First-principles data

MoO3 on MgAl2S4
functional: HSE06 with r2SCAN's spin-orbit shift
remark: unreliable, as it has next to no gap
calculated band gap of the bottom layer: 3.02 eV
calculated band gap of the top layer: 3.04 eV

1L-GeI2/1L-GaS
functional: HSE06 with r2SCAN's spin-orbit shift
calculated band gap of the bottom layer: 3.297 eV
calculated band gap of the top layer: 2.665 eV

1L-MoTeS/1L-MoSeTe
functional: HSE06 with r2SCAN's spin-orbit shift
remark: unreliable, as it has next to no gap
calculated band gap of the bottom layer: 1.59 eV
calculated band gap of the top layer: 1.49 eV

1L-ZrSSe/1L-PtTe2
functional: HSE06 with r2SCAN's spin-orbit shift
remark: unreliable, as it has next to no gap
calculated band gap of the bottom layer: 0.646 eV
calculated band gap of the top layer: 1.38 eV

WSi2N4 on ZrNCl
functional: HSE06 with r2SCAN's spin-orbit shift
calculated band gap of the bottom layer: 2.88 eV
calculated band gap of the top layer: 2.73 eV

1L-MoTe2/1L-WTeS
functional: HSE06 with r2SCAN's spin-orbit shift
calculated band gap of the bottom layer: 1.649 eV
calculated band gap of the top layer: 1.367 eV

1L-GaSe/1L-MoSe2
functional: HSE06 with r2SCAN's spin-orbit shift
calculated band gap of the bottom layer: 1.79 eV
calculated band gap of the top layer: 2.98 eV

1L-ZrS3/1L-Sb2Te2Se
functional: HSE06 with r2SCAN's spin-orbit shift
calculated band gap of the bottom layer: 0.762 eV
calculated band gap of the top layer: 2.013 eV